Task: estimate the r²SCAN result for the Zr 3d core level of ZrVF6 (Fm-3m, no. 225) (reference: zirconium, in space group 194).
Answer: initial state part of the shift 2.67 eV